DFT results

formula, symmetry, theory, remark, result
MnPd5, P4/mmm, GGA-PBEsol, not the ground state, conventional cell volume (Z = 1) 86.62 Å³
Co2NiAl, Fm-3m, BEEF-vdW, -, conventional cell volume 183.5 Å³; number of formula units Z 4
TiTaSi4, F222, r2SCAN+SOC, -, conventional cell volume 340.4 Å³; number of atoms in the cell 24; volume per atom 14.18 Å³
Ba2CaBi2, P-3m1, PBEsol+D3(BJ), -, conventional cell volume 196.0 Å³; number of atoms in the cell 5
Rb2AgInF6, Fm-3m, GGA-PBEsol, -, conventional cell volume 706.3 Å³; number of formula units Z 4
Ca4MgZnGa2, R-3m, r²SCAN, -, conventional cell volume (hexagonal axes) 611.3 Å³; number of atoms in the cell 24
AcPtSn, P-62m, r²SCAN, -, conventional cell volume (Z = 3) 231.8 Å³
MgScN, P3m1, r²SCAN, -, conventional cell volume (78 atoms) 1179 Å³
A-type Lu2O3, P-3m1, WC, -, conventional cell volume 60.23 Å³; number of atoms in the cell 5; volume per atom 12.05 Å³
Na2HgSiO4, Pc, r²SCAN, -, conventional cell volume (16 atoms) 223.2 Å³
Pd2Be3Si, P63/mmc, r²SCAN, -, conventional cell volume (Z = 2) 129.4 Å³
LaIr2As2, P4/nmm, r²SCAN, -, conventional cell volume 186.8 Å³; number of formula units Z 2
CdZn3Si2O8, R-3m, GGA-PBEsol, -, conventional cell volume (hexagonal axes) 428.1 Å³; number of atoms in the cell 42
CSe2, P42/mnm, HSE06+D3, doubtful: it relaxed to a cell whose proportions differ from the given one's by over 8%, conventional cell volume (6 atoms) 214.0 Å³; volume per atom 35.66 Å³
Zn5S4Se, Imm2, SevenNet-0+D3(BJ) (machine-learned potential), -, conventional cell volume 402.1 Å³; number of formula units Z 2
Fr2Ga2Sb2O, C2/m, HSE, -, conventional cell volume 450.7 Å³; number of formula units Z 2